CdPdCa in Pnma was studied in DFT-r2SCAN, where its lightness in the CIE L*a*b* color space equals 84, its color coordinate a* equals -1, its colour coordinate b* equals 11 and its C* (CIELAB color) equals 11.

PtCuS₂ in Pmna was studied in DFT-r2SCAN, where its lightness in the CIE L*a*b* color space equals 67, its color coordinate a* equals -3, its colour coordinate b* equals 8 and its C* (CIELAB color) equals 9.